Calculated properties

Formula & Theory & Remark & κ_AF at 100 K [W m-1 K-1] & κ_AF at 150 K [W m-1 K-1] & κ_AF at 200 K [W m-1 K-1] & κ_AF at 250 K [W m-1 K-1] & κ_AF at 400 K [W m-1 K-1] & κ_AF at 500 K [W m-1 K-1] \\
\hline
melt-quenched amorphous In2O3-SnO2-ZrO2 (34.3 mol% SnO2 and 16.4 mol% ZrO2, balance In2O3) & r²SCAN+rVV10 & a learned potential made the glass; this method failed its lab check; its conductivities tend to be low & 0.449 & 0.599 & 0.704 & 0.777 & 0.888 & 0.921 \\